Calculated properties

compound & symmetry & method & result \\
\hline
MgSn3O4 & I4mm & PBE+D3(BJ) & conventional cell volume 270.3 Å³; number of formula units Z 2; volume per atom 16.89 Å³ \\
Eu2FeO4 & I4/mmm & r2SCAN+rVV10 & cell volume 176.7 Å³; number of atoms in the cell 14; volume per atom 12.62 Å³ \\
Ti8Ge4AlSnPb2 & C2/m & DFT-r2SCAN & unit cell volume (32 atoms) 616.1 Å³ \\
CuFeNi6 & Cmmm & SevenNet-0 (machine-learned potential) & cell volume (Z = 4) 352.5 Å³ \\
LaAuInGa2 & Imm2 & DFT-r2SCAN & cell volume 221.5 Å³; number of atoms in the cell 10 \\
In2PAs & P-4m2 & GFN1-xTB (tight binding) & unit cell volume 218.3 Å³; number of formula units Z 2 \\
lanthanum copper oxyselenide (LaCuOSe) & P4/nmm & DFT-r2SCAN & unit cell volume 145.1 Å³; number of atoms in the cell 8; volume per atom 18.14 Å³ \\
Li2TlI3 & P-4m2 & mBEEF & conventional cell volume 212.2 Å³; number of atoms in the cell 6; volume per atom 35.37 Å³ \\